Simulation summary

At the r2SCAN+rVV10 level, orthorhombic C$_{2}$H$_{2}$Cl$_{2}$N$_{2}$PbS$_{2}$ [P2$_{1}$2$_{1}$2$_{1}$] shows a shear modulus of 10.0 GPa, a Young's modulus of 25.7 GPa, a Poisson ratio of 0.28, a density of 3.53 g/cm³, a hydrostatic bulk modulus of 19.1 GPa and a universal anisotropy index of 0.29.

According to r²SCAN, tetragonal Mo$_{8}$W [I4/mmm] has an energy of formation of 0.00 eV per atom.

At the r²SCAN level, cubic AlAuZr [F$\bar{4}$3m] shows a bulk over shear modulus of 2.12, a longitudinal sound speed of 4.97 km/s, a transverse sound speed of 2.67 km/s, a mean sound speed of 2.98 km/s, a Debye temperature of 323 K and a minimum lattice thermal conductivity of 0.76 W/(m K).

At the r2SCAN with HSE06 band edges level, F on O's site in P2O5 [Fdd2] (site 16b at 0.08 0.31 0.02) shows a transition level above valence band (+1/-1) of 4.49 eV and a transition level below conduction band (+1/-1) of 3.13 eV.

According to r2SCAN+U, the (11$\bar{1}$) face of monoclinic Ta$_{4}$Cu$_{2}$O$_{11}$ [C2/c] has a surface energy of 1.14 J/m².

According to r²SCAN, triclinic Nb$_{6}$Sr$_{14}$O$_{29}$ [P1] has an energy of formation of -3.11 eV per atom.

According to r2SCAN+U, monoclinic VCrGdO$_{6}$ [Cc] has a nearest neighbours (Cr–O) of 1.77 Å, a nearest neighbours (V–O) of 1.79 Å and a nearest neighbours (Gd–O) of 2.28 Å.

According to r²SCAN, SrEr2O4 [Pnma] has a density of 8.13 g/cm³ and an energy above competing phases of -17 meV/atom.

According to r2SCAN with HSE06 band edges, the $\mathrm{Cl_{O}}$ defect in orthorhombic CaGeO$_{3}$ perovskite (4c site (0.49, 0.25, 0.57)) (remark: further charges may be stable) has a transition level above valence band (+1/0) of 3.86 eV and a transition level below conduction band (+1/0) of 0.02 eV.

At the r²SCAN level, orthorhombic Y$_{3}$O$_{8}$Se$_{2}$Cl [Pnma] (for T = 600 K) shows a cubic forces at classical thermal displacements percent of harmonic of 21, a four phonon percent of heat carrying phonons scattering of 13 and a tunnelling percent of conductivity of 49.

At the r²SCAN level, orthorhombic Pd$_{2}$Mg$_{10}$La [Fmmm] shows a colour CIELAB (L*) of 87, a colour CIELAB (a*) of -1, a colour CIELAB (b*) of 7 and a colour CIELAB (C*) of 7.

At the r²SCAN level, rhombohedral Sn$_{2}$Sr$_{2}$BaNa$_{2}$ [R$\bar{3}$m] shows an electrons per atom (filled shells, Ba 5p) of 6.0, a band centre from the valence band top (filled shells, Ba 5p) of -14.35 eV, an electrons per atom (filled shells, Sn 5s) of 1.7, a band centre from the valence band top (filled shells, Sn 5s) of -6.31 eV, an electrons per atom (filled shells, Sn 5p) of 4.4 and a band centre from the valence band top (filled shells, Sn 5p) of -0.86 eV.